Simulation summary

When hcp Y is calculated with r2SCAN meta-GGA, the volume of the conventional unit cell is 66.99 Å³, the number of atoms in the cell is 2 and the volume per atom is 33.49 Å³.
We ran PET-OMat-S+D3(BJ) (machine-learned potential) on AuClS$_2$ [No. 20] and found that its volume of the conventional unit cell (16 atoms) is 389.7 Å³.
When strontium zirconium titanium oxide (Sr$_2$ZrTiO$_6$) [No. 225] is calculated with PET-MAD-S 1.6+D3(BJ) (machine-learned potential), the volume of the conventional unit cell is 516.0 Å³ and the number of formula units Z is 4.
When CuF$_2$O$_3$W [No. 11] is calculated with r2SCAN meta-GGA, the volume of the conventional unit cell (Z = 2) is 177.7 Å³.
We ran DFT (PBE) on B$_3$Cr$_3$O$_9$Y [No. 155] and found that its volume of the conventional unit cell (hexagonal axes) is 589.0 Å³ and its number of atoms in the cell is 48.
When AlB2As2Sb [P3m1] is calculated with DFT (PBEsol), the volume of the conventional unit cell (6 atoms) is 108.3 Å³ and the volume per atom is 18.05 Å³.
When Al2SeF4 [Cmcm] is calculated with r2SCAN+rVV10, the volume of the conventional unit cell (Z = 4) is 437.6 Å³.
We ran r2SCAN+U on NaFe2(HPO4)(PO4) [P-1] and found that its volume of the conventional unit cell (Z = 2) is 367.6 Å³.
When Zr2Al3 [Fdd2] is calculated with r2SCAN meta-GGA, the volume of the conventional unit cell (Z = 8) is 744.4 Å³.
When L12 Pt$_3$Sn is calculated with r2SCAN meta-GGA, the volume of the conventional unit cell is 65.22 Å³ and the number of formula units Z is 1.
When YCd$_2$ intermetallic [No. 164] is calculated with r2SCAN meta-GGA, the volume of the conventional unit cell (Z = 2) is 143.9 Å³.
We ran r2SCAN meta-GGA on Li3Ge [Fm-3m] and found that its volume of the conventional unit cell is 241.4 Å³ and its number of atoms in the cell is 16.
We ran r2SCAN+rVV10 on neodymium zirconium arsenide (NdZrAs) [No. 129] and found that its volume of the conventional unit cell (Z = 2) is 142.4 Å³.
When C$_6$Ga$_3$Hf$_9$InSbZr [No. 156] is calculated with DFT (PBEsol), the volume of the conventional unit cell is 335.6 Å³ and the number of atoms in the cell is 21.
We ran DFT-LDA on Sc6RuP2 [P-62m] and found that its volume of the conventional unit cell is 162.1 Å³ and its number of formula units Z is 1.
We ran r2SCAN meta-GGA on cerium gold silicide (Ce$_2$AuSi$_3$) [No. 187] and found that its volume of the conventional unit cell (Z = 1) is 128.2 Å³.